{"formula": "C18H18Br2N2", "sg": "P21/c", "case": "S on N's site", "xc": "r²SCAN+rVV10 with HSE06 band edges", "remark": "Its formation energy is below zero at every Fermi level, so either the crystal takes up this defect in bulk, or a competing phase that would limit it isn't listed", "number of unpaired electrons (q = +1)": 0.00, "number of unpaired electrons (q = 0)": 1, "number of unpaired electrons (q = -1)": 0.00}
{"formula": "MgAl2TiO6", "sg": "R3", "case": "Mg-on-Al antisite defect (Mg_Al), site 3a at 0 0 0.71", "xc": "r²SCAN with HSE06 band edges", "remark": "further charges may be stable", "number of unpaired electrons (q = 0)": 1, "number of unpaired electrons (q = -1)": 0.00}